Calculated properties

Pd4RbSi4 (I4/m)
functional: r²SCAN, for the best-conducting or the mean polarisation
interband onset energy (interband ε₂ = 1, best-conducting or average polarisation): 0.61 eV
lowest plasmon energy (best-conducting or mean polarization): 11.99 eV

zirconium monocarbide (ZrC) (P63/mmc)
functional: PBE
crystallographic density Dx: 6.21 g/cc
energy relative to competing phases: 551 meV/atom
cohesive energy: 7.34 eV atom⁻¹
electronic DOS g(EF): 0.30 per eV per atom
lab value: ZrC (NaCl type, Fm-3m): cohesive energy = 7.875 eV per atom; ZrC (fcc, Fm-3m): density = 6.56 g/cm³

tetragonal PbTiO3 (P4mm)
functional: r2SCAN
a: 3.867 Å
crystallographic density Dx: 7.713 g/cc
mean nearest-neighbour (NN) spacing: 1.994 Å
lab value: a = 3.902, c = 4.147 Å (tetragonal), density = 7.9 g/cm³ (single crystal)

SnPb6 (R-3m)
functional: linear response in PBEsol
EPC constant λ: 1.21

GaSbO4 (P21212)
functional: HSE06
computed minimum vertical gap between the valence and conduction bands: 3.43 eV
crystallographic density Dx: 6.70 g/cc
energy relative to competing phases: 19 meV/atom
lab value: GaSbO4 (tetragonal, P42/mnm): density = 6.57 g/cm³

CuAu6 (R-3m)
functional: PBEsol
remark: doubtful: it includes the strain energy of another functional's geometry
E_f: 0.02 eV atom⁻¹

BaAg2Sb2 (I4/mmm)
functional: r²SCAN+rVV10
E_f: -0.55 eV atom⁻¹

Li4SeS (R-3m), superlattice period 1 + 1
functional: PBE
orientationally averaged electronic relative permittivity εr,∞: 4.122
polarization-averaged long-wavelength refractive index: 2.030
linear birefringence (e-ray index minus o-ray index): -0.005

CuGe2O7P (R3)
functional: r²SCAN+rVV10
volume per atom: 12.7 Å^3/atom

NbTa (Pm-3m)
functional: MACE-MPA-0 (machine-learned potential)
remark: without LO-TO splitting
highest optical phonon frequency at Γ: 182 cm-1

diamond cubic silicon, pressure: 4 GPa
functional: GW (G0W0@PBE)
computed min. direct gap: 3.212 eV
lab value: Si (Fd-3m) at ambient pressure: smallest direct gap = 3.37 eV (298 K)

magnesium orthosilicate (Mg2SiO4) (Fd-3m), biaxially strained by +1.6% in the (001) plane, cell otherwise fixed
functional: rigid-ion Morse (force field)
E_strained − E_unstrained: 6.135 meV/atom
mean in-plane stress σ∥ (positive = tensile): 6.053 GPa